Calculated properties

RbPbMoF₆ (space group Imma); r2SCAN+U; effective electron mass in the a direction 0.62 m₀; conduction-band effective mass along c 0.98 m₀; electron m* (∥ b) 1.2 m₀
SrMgAg (space group P6̄2m); r2SCAN; Re(ε) at 633 nm -11; imaginary permittivity ε″ at 633 nm 7.7
Ti₈N₉ (space group P3̄m1), nonmagnetic calculation; r2SCAN; mass density 4.89 g/cc; cohesive energy 6.50 eV atom⁻¹; Fermi-level density of states 0.289 per eV per atom
In₃Te (space group Imm2); r2SCAN+rVV10; d_NN(In–Te) 3.04 Å